r2SCAN with hybrid band edges run on amorphous Hf0.6Sc0.4O1.31N0.33 gate dielectric on 4H-SiC (remark: a learned potential made the glass) finished: hole barrier = 1.302 eV
r2SCAN with hybrid band edges run on amorphous P0.7La0.3O2.2 gate dielectric on GaN (remark: a learned potential made the glass) finished: hole barrier = 1.33 eV
r2SCAN with hybrid band edges run on amorphous Nb0.8Si0.2O1.75N0.44 gate dielectric on 4H-SiC (remark: a learned potential made the glass) finished: hole barrier = 1.172 eV
r2SCAN with HSE06 band edges run on Pt3Ru on amorphous ZrO2 (remark: a learned potential made the glass; doubtful) finished: hole barrier = 3.001 eV
r2SCAN with HSE06 band edges run on amorphous HfSiO4 covered by crystalline Ru (remark: a learned potential made the glass; doubtful) finished: hole barrier = 4.121 eV
r2SCAN with HSE06 band edges run on amorphous ZrO2 covered by largely disordered Au3Ba, with 7 interfacial O atoms per nm² (remark: a learned potential made the glass; doubtful) finished: hole barrier = 2.407 eV
r2SCAN with HSE06 band edges run on crystalline Nb3WC4 on amorphous Al2O3 with 2 O/nm² between them (remark: a learned potential made the glass; doubtful) finished: hole barrier = 3.144 eV
r2SCAN with HSE06 band edges run on Ir3Pt on amorphous SiO2 (remark: a learned potential made the glass; doubtful) finished: hole barrier = 4.10 eV
r2SCAN with HSE06 band edges run on crystalline Nb3AlN4 on amorphous ZrO2 with 2 O/nm² between them (remark: a learned potential made the glass; doubtful) finished: hole barrier = 3.952 eV
r2SCAN with hybrid band edges run on amorphous Al2O3 on monolayer WSe2 (remark: a learned potential made the glass; this method failed its lab check) finished: hole barrier = 4.154 eV
r2SCAN with HSE06 band edges run on AlY on amorphous Al2O3 (remark: a learned potential made the glass; doubtful) finished: hole barrier = 4.89 eV
r2SCAN with hybrid band edges run on amorphous BeO gate dielectric on GaN (remark: a learned potential made the glass) finished: hole barrier = 2.05 eV
r2SCAN with HSE06 band edges run on amorphous Al2O3 covered by largely disordered Zr3Ir, with 4.5 interfacial O atoms per nm² (remark: a learned potential made the glass; doubtful) finished: hole barrier = 4.962 eV
r2SCAN with hybrid band edges run on amorphous Sr0.6Sc0.4O1.2 on 4H-SiC (remark: a learned potential made the glass) finished: hole barrier = 1.704 eV
r2SCAN with hybrid band edges run on amorphous Nd0.7Ca0.3O1.35 gate dielectric on GaN (remark: a learned potential made the glass; 4f levels left out) finished: hole barrier = 0.033 eV
r2SCAN with HSE06 band edges run on amorphous ZrO2 covered by Ni3Ta (remark: a learned potential made the glass; doubtful) finished: hole barrier = 3.651 eV
r2SCAN with HSE06 band edges run on amorphous SiO2 covered by Be3Al (remark: a learned potential made the glass; doubtful) finished: hole barrier = 5.40 eV
r2SCAN+rVV10 with HSE06 band edges run on ML PbI2/Ag (111) interface (remark: this method failed a lab check: a barrier's change between two contacts, against spectra) finished: hole barrier = 2.831 eV
r2SCAN with HSE06 band edges run on largely disordered Ba3Pt on amorphous ZrO2 (remark: a learned potential made the glass; doubtful) finished: hole barrier = 4.395 eV
r2SCAN with hybrid band edges run on amorphous Ti0.9Al0.1O1.42N0.35 gate dielectric on GaN (remark: a learned potential made the glass) finished: hole barrier = 0.0940 eV
r2SCAN with HSE06 band edges run on amorphous Al2O3 covered by largely disordered LuTi, with 7 interfacial O atoms per nm² (remark: a learned potential made the glass; doubtful) finished: hole barrier = 5.303 eV
r2SCAN with HSE06 band edges run on amorphous HfO2 covered by crystalline Rh3Pt, with 4.5 interfacial O atoms per nm² (remark: a learned potential made the glass; doubtful) finished: hole barrier = 2.257 eV
r2SCAN with HSE06 band edges run on amorphous Al2O3 covered by Mn3Co (remark: a learned potential made the glass; doubtful) finished: hole barrier = 4.033 eV
r2SCAN with HSE06 band edges run on amorphous SiO2 covered by MoZr (remark: a learned potential made the glass; doubtful) finished: hole barrier = 5.657 eV
r2SCAN with dielectric-dependent hybrid r2SCAN band edges run on amorphous Al2O3 gate dielectric on InP (100) (remark: a learned potential made the glass; this method failed its lab check) finished: hole barrier = 3.36 eV, photoemission threshold = 4.01 eV
r2SCAN with HSE06 band edges run on Ni3Zr on amorphous HfO2 (remark: a learned potential made the glass; doubtful) finished: hole barrier = 3.945 eV
r2SCAN with hybrid band edges run on amorphous Hf0.7Ga0.3O1.35N0.34 gate dielectric on 4H-SiC (remark: a learned potential made the glass) finished: hole barrier = 1.193 eV
r2SCAN with HSE06 band edges run on largely disordered Ca3Zn on amorphous HfSiO4 (remark: a learned potential made the glass; doubtful) finished: hole barrier = 5.101 eV
r2SCAN with HSE06 band edges run on amorphous Al2O3 covered by IrPt (remark: a learned potential made the glass; doubtful) finished: hole barrier = 3.106 eV
r2SCAN with HSE06 band edges run on amorphous HfO2 covered by crystalline W3ZrN4 (remark: a learned potential made the glass; doubtful) finished: hole barrier = 3.415 eV
r2SCAN+rVV10 with HSE06 band edges run on ML PbI2/NbSe2 interface (remark: this method failed a lab check: a barrier's change between two contacts, against spectra) finished: hole barrier = 1.102 eV
r2SCAN with HSE06 band edges run on amorphous HfO2 covered by crystalline VC, with 2 interfacial O atoms per nm² (remark: a learned potential made the glass; doubtful) finished: hole barrier = 2.761 eV